[r2SCAN+rVV10 with HSE06 band edges] hexagonal Ti2InN (0001) on orthorhombic Au2O3 (010) (remark: this method failed a lab check: a barrier's change between two metals on one substrate): electron barrier height = 1.09 eV, hole barrier height = 1.41 eV
[r2SCAN with HSE06 band edges] ZrCu5/In2AsP (110) interface (remark: this method failed its lab check): electron barrier height = -0.04 eV, hole barrier height = 0.80 eV
[r2SCAN] Al_Ga at the Au(001)/GaAs(001) interface, areal density 1.56 × 10¹⁴ cm⁻² (remark: an idealized interface; this method failed its lab check on Si and Ge): Schottky barrier height for electrons = 0.63 eV, Schottky barrier height for holes = 0.33 eV
[r2SCAN+rVV10 with HSE06 band edges] fcc Cu (111) on cubic PbF2 (111) (remark: this method failed a lab check: a barrier's change between two metals on one substrate): electron barrier height = 2.09 eV, hole barrier height = 3.34 eV
[r2SCAN+rVV10 with HSE06 band edges] face-centered cubic Pt (111) on α-Li2O (111) (remark: this method failed a lab check: a barrier's change between two metals on one substrate): electron barrier height = 5.37 eV, hole barrier height = 1.29 eV
[r2SCAN with HSE06 band edges] Pd/ZnS (110) interface (remark: this method failed a lab check: a barrier's change between two contacts on one III–V crystal; this method failed a lab check: a barrier's change between two nitrides or other such compounds on Si or Ge): electron barrier height = 1.62 eV, hole barrier height = 1.74 eV; vs measured: Pd on ZnS: Schottky barrier for electrons 1.87 eV (300 K, vacuum cleaved, photoresponse)
[r2SCAN+rVV10 with HSE06 band edges] body-centered cubic Ra (100) on trigonal La2O3 (01-11) (remark: this method failed a lab check: a barrier's change between two metals on one substrate): electron barrier height = 0.99 eV, hole barrier height = 4.28 eV
[r2SCAN+rVV10 with HSE06 band edges] Pm-3m NdZn(100) on R3m KBrO3(11-20) (remark: this method failed a lab check: a barrier's change between two metals on one substrate; 4f levels left out): electron barrier height = 2.62 eV, hole barrier height = 2.16 eV
[r2SCAN+rVV10 with HSE06 band edges] Ag (001)/AlN (10−10) (wurtzite type) interface: electron barrier height = 3.09 eV
[r2SCAN+rVV10 with HSE06 band edges] trigonal Ag2F (10-10) on cubic ZrOS (100) (remark: this method failed a lab check: a barrier's change between two metals on one substrate): electron barrier height = 2.03 eV, hole barrier height = 1.45 eV
[r2SCAN+rVV10 with HSE06 band edges] Fm-3m HoAs(100) on Fm-3m CaS(100), fit 2 (remark: this method failed a lab check: a barrier's change between two metals on one substrate; 4f levels left out): electron barrier height = 1.60 eV, hole barrier height = 1.80 eV
[r2SCAN+rVV10 with HSE06 band edges] hexagonal C (0001) on cubic CuCl (110) (remark: this method failed a lab check: a barrier's change between two metals on one substrate): electron barrier height = 0.97 eV, hole barrier height = 1.39 eV
[r2SCAN+rVV10 with HSE06 band edges] cubic ErSb (100) on cubic Ge (110), coincidence cell 2 (remark: this method failed a lab check: a barrier's change between two metals on one substrate; 4f levels left out): electron barrier height = 0.671 eV, hole barrier height = -0.000531 eV
[r2SCAN+rVV10 with HSE06 band edges] Sr(111) on Nb2O5(111) (B-type pentoxide structure): electron barrier height = 0.25 eV
[r2SCAN with HSE06 band edges] NbNi3/InAs (100) interface (remark: this method failed its lab check): electron barrier height = -0.26 eV, hole barrier height = 0.51 eV
[r2SCAN with HSE06 band edges] Sc2Pt/Ge (100) interface (remark: this method failed its lab check): electron barrier height = 0.25 eV, hole barrier height = 0.40 eV
[r2SCAN+rVV10 with HSE06 band edges] body-centered cubic Ta (100) on orthorhombic MgSiN2 (100) (remark: this method failed a lab check: a barrier's change between two metals on one substrate): electron barrier height = 2.29 eV, hole barrier height = 3.30 eV
[r2SCAN with HSE06 band edges] Zr2Rh/BP (110) interface (remark: this method failed its lab check): electron barrier height = 1.04 eV, hole barrier height = 0.91 eV
[r2SCAN with HSE06 band edges] NbPd3 on Ga2AsP(110) (remark: this method failed its lab check): electron barrier height = 1.00 eV, hole barrier height = 0.81 eV
[r2SCAN+rVV10 with HSE06 band edges] tetragonal Mo2N (101) on α-CaF2 (111) (remark: this method failed a lab check: a barrier's change between two metals on one substrate): electron barrier height = 2.39 eV, hole barrier height = 7.10 eV
[r2SCAN+rVV10 with HSE06 band edges] cubic Fe (110) on B1 MgO (100), coincidence cell 2 (remark: this method failed a lab check: a barrier's change between two metals on one substrate): electron barrier height = 3.25 eV, hole barrier height = 3.44 eV; vs measured: Fe on MgO: Schottky barrier for electrons 3.83 eV (from measured valence offset and MgO gap 7.83 eV, XPS core-level), Schottky barrier for holes 4 eV (insulating MgO film, Fermi level to MgO valence band, XPS core-level)
[r2SCAN+rVV10 with HSE06 band edges] fcc Cu (111) on P-AuBr (001) (remark: this method failed a lab check: a barrier's change between two metals on one substrate): electron barrier height = 1.27 eV, hole barrier height = 1.23 eV
[r2SCAN+rVV10 with HSE06 band edges] tetragonal Pt2Si (112) on cubic BAs (110) (remark: this method failed a lab check: a barrier's change between two metals on one substrate): electron barrier height = 1.38 eV, hole barrier height = 0.37 eV
[r2SCAN+rVV10 with HSE06 band edges] ML h-BN/Cd (0001): electron barrier height = 2.394 eV, hole barrier height = 3.227 eV